[r²SCAN] monoclinic In₂Ca₂SrN₄ [P2₁/m]: cell volume = 1225 Å³, number of formula units Z = 8
[vdW-DF3-opt2] stibnite Sb₂S₃ [Pnma]: cell volume (20 atoms) = 484.2 Å³, volume per atom = 24.21 Å³
[MACE-MPA-0+D3(BJ) (machine-learned potential)] rhombohedral Zn₃Mg₃Se₅O [R32]: cell volume (hexagonal axes) = 759.6 Å³, number of atoms in the cell = 36
[r²SCAN] (NO2)Zr6(SO4)5F15 [P1]: cell volume (Z = 1) = 831.5 Å³
[r²SCAN] tetragonal OsSc₂ThBaGeN [P4/nmm]: cell volume = 311.6 Å³, number of atoms in the cell = 14
[GGA-PBE] orthorhombic CoFe₂ [Cmme]: cell volume = 138.5 Å³, number of formula units Z = 4
[r²SCAN+SOC] SrMg6Zn4 [P-6m2]: cell volume (Z = 1) = 232.4 Å³, volume per atom = 21.13 Å³
[r²SCAN] orthorhombic Fe₃CrB₃ [Pnma]: cell volume (Z = 4) = 244.2 Å³